Q: What does HSE06 give for RaHI (P4/nmm)?
A: The calculated Eg is 3.8 eV.

Q: What does PBEsol give for Cd4Zn3S7 (Imm2)?
A: The compression modulus is 68 GPa.

Q: What does r2SCAN give for NbO2 (I41/a)?
A: The ω_max is 768 1/cm, the DOS-weighted average phonon frequency ωav is 366 1/cm, the Debye temperature θD from the average phonon frequency is 702 K, the largest gap in the phonon spectrum is 76 1/cm, the zero-point energy is 68.1 meV per atom and the heat capacity per unit mass at constant volume and 298 K is 0.456 J/(g K).
When NbO2 (tetragonal, I41/a) is measured, the Debye temperature is 594.8 K (296 K, from elastic constants, Hill average of measured single-crystal constants).

Task: estimate the r2SCAN result for a self-localized electron in BaSr2GaO4F (I4/mcm).
Answer: trapping energy 0.29 eV, Ec − Et 2.23 eV, distortion energy E_dist 1.94 eV and hopping energy barrier E_hop 0.29 eV

Task: estimate the r2SCAN result for ScPd8 (I4/mmm).
Answer: G 54.2 GPa, Young's modulus 147 GPa, Poisson's ratio 0.36, ρ 10.8 g/cc, bulk modulus 173 GPa and Ranganathan–Ostoja-Starzewski anisotropy index 1.5

Q: What does r2SCAN+rVV10 give for CoAlCrBSe6 (P-1)?
A: The maximum local magnetic moment is 2.83 μ_B, the magnetic polarization J is 0.00 T and the energy advantage of parallel spin alignment over the best alternative arrangement is -6 meV per magnetic atom.

Task: estimate the r2SCAN+U+rVV10 result for Mg3VBr8 (R-3m).
Answer: electron effective mass 2.10 m_e

Q: What does LDA give for ZnPbAs2 (R3m)?
A: The calculated Eg is 0.0 eV.

Q: What does HSE06 give for Li2SrCu2P2 (R-3m)?
A: The calculated Eg is 0.0 eV.

Q: What does MACE-MPA-0 (machine-learned potential) give for Mg2NiS4 (Imma)?
A: The V/N is 20 Å^3/atom.

Task: estimate the HSE06 result for K3Cr2P3S12 (P21/c).
Answer: calculated Eg 3.1 eV

Q: What does r2SCAN with HSE06 band edges give for ordered Hf0.25Ti0.75O2 (P-1) (remark: only lower bounds)?
A: The n-type Fermi-level limit below the conduction band edge is -0.32 eV.

Q: What does r2SCAN give for Li2ZnHfO4 (I-4m2)?
A: The V/N is 10 Å^3/atom.

Q: What does r2SCAN with spin–orbit coupling give for electron transport in ordered Mg0.75Cd0.125Zn0.125O (P4/mmm)?
A: The Seebeck coefficient α for a doping density of 1e+18/cm³ at 600 K is -428 μV/K, the Seebeck coefficient α for a doping density of 1e+19/cm³ at 600 K is -236 μV/K and the Seebeck coefficient α for a doping density of 1e+20/cm³ at 600 K is -82 μV/K.

Q: What does PBEsol give for Ca substituting for Ba (next to 12 Ag and 6 Au) in Ba2Au5Ag5 (Pmmm) (1 in 4)?
A: The substitutional energy is 0.0 eV.

Task: estimate the HSE06 result for Ba2N6BrF (Pm).
Answer: calculated lowest direct bandgap 5.295 eV

Q: What does r2SCAN with spin–orbit coupling give for ZnMnF4 (Cc)?
A: The MAE density is 0.095 MJ/m³ and the magnetocrystalline anisotropy (MCA) is 0.041 meV per magnetic atom.

Task: estimate the r2SCAN result for Ca3LaTl4 (R-3m).
Answer: Ca 3d partial density of states at the Fermi level per eV per Ca atom 0.39, La 5d partial density of states at the Fermi level per eV per La atom 0.86, La 4f partial density of states at the Fermi level per eV per La atom 0.18, Tl 6s partial density of states at the Fermi level per eV per Tl atom 0.047 and Tl 6p partial density of states at the Fermi level per eV per Tl atom 0.61

Task: estimate the r2SCAN with spin–orbit coupling result for AlCrTaO6 (P42nm).
Answer: Cr orbital moment for magnetization along the c axis -0.030 μ_B, Ta orbital moment for magnetization along the c axis -0.003 μ_B, orbital moment μL of Cr for spins parallel to the a axis -0.034 μ_B and orbital moment μL of Ta for spins parallel to the a axis -0.002 μ_B

Task: estimate the r2SCAN shifted to the HSE06 gap result for Y6ZnGe2S14 (P3).
Answer: optical absorption edge at 1 μm⁻¹ (direct transitions only) 3.24 eV, calculated excess of the optical onset over the energy gap 0.20 eV, optical absorption edge at 10 μm⁻¹ (direct transitions only) 3.80 eV, 589 nm absorption coefficient due to k-conserving transitions 0.00 per μm and photovoltaic efficiency limit of a 0.5 μm film from direct optical transitions 2.7 %

Task: estimate the r2SCAN result for Mn2RhSe4 (Cm) (absolute temperature 600 K).
Answer: 50% quantile of the κL-weighted phonon frequency distribution 48 1/cm and 90% quantile of the κL-weighted phonon frequency distribution 102 1/cm

Q: What does HSE06 give for neutral Ir on the Ni site in Ir2RhNiAl4 (P4mm) (pure-element reservoirs, 32-atom supercell) (remark: doubtful: it includes the strain energy of another functional's geometry)?
A: The formation enthalpy is -0.9 eV.

Task: estimate the r2SCAN+rVV10 result for the ordered Hg0.3Cd0.7F2(010) surface (C2/m).
Answer: E_surf 0.8 J m-2

Q: What does r2SCAN+U give for Na2Mn3Cl8 (R-3m)?
A: The ΔEf is -1.8 eV per atom.